Computed values

rev-vdW-DF2 run on orthorhombic iron diarsenide (FeAs2) in Pnnm, orthorhombic finished: unit cell volume = 92.77 Å³, number of formula units Z = 2, volume per atom = 15.46 Å³
PET-OMat-S (machine-learned potential) run on cubic KPN2 in Fd-3m, cubic finished: unit cell volume = 418.4 Å³, number of formula units Z = 8, volume per atom = 13.08 Å³
LDA run on TaNb2S2Se4 in P3m1 finished: unit cell volume = 176.0 Å³, number of atoms in the cell = 9
r²SCAN run on monoclinic MgAu3Al5 in C2/c, monoclinic finished: unit cell volume (36 atoms) = 667.4 Å³
GGA-PBEsol run on hexagonal Mo2As3 in P-6m2, hexagonal finished: unit cell volume (Z = 1) = 87.20 Å³
r²SCAN run on Rb3BiF6 in I4/m finished: unit cell volume (Z = 2) = 435.2 Å³, volume per atom = 21.76 Å³
optB86b-vdW run on rhombohedral PbBi2Po2Te2 in R-3m, rhombohedral finished: unit cell volume (hexagonal axes) = 741.9 Å³, number of formula units Z = 3
CHGNet 0.3.0 (machine-learned potential) run on orthorhombic Fe2OF3 in Amm2, orthorhombic finished: unit cell volume = 589.9 Å³, number of formula units Z = 8